hollandite Ir4KO8 (I4/m) by DFT-r2SCAN => spin contribution to the total magnetic moment with SOC 1.48 μB per formula unit
Sn2TaTi5 (I4/mmm) by DFT-r2SCAN => spin contribution to the total magnetic moment with SOC 1.31 μB per formula unit
ZnNi9Hf2 (P4/mmm) by DFT-r2SCAN => spin contribution to the total magnetic moment with SOC 1.24 μB per formula unit
V3Hg2Br8 (C2/m) by r²SCAN+U+rVV10 => spin contribution to the total magnetic moment with SOC 7.01 μB per formula unit
Cs2KU2O7 (Cmcm) by r²SCAN+U => spin contribution to the total magnetic moment with SOC 0.94 μB per formula unit
SnAgBa (P63/mmc) by DFT-r2SCAN => spin contribution to the total magnetic moment with SOC 0.39 μB per formula unit
La5Ir2Sn (I4/mcm) by DFT-r2SCAN => spin contribution to the total magnetic moment with SOC 0.30 μB per formula unit
GaYbCsS3 (Cmcm) by r²SCAN+rVV10 => spin contribution to the total magnetic moment with SOC 0.11 μB per formula unit
Sn3GaBa4 (Pmm2) by DFT-r2SCAN => spin contribution to the total magnetic moment with SOC 0.45 μB per formula unit
Sn3Ca5 (I4/mcm) by DFT-r2SCAN => spin contribution to the total magnetic moment with SOC 0.41 μB per formula unit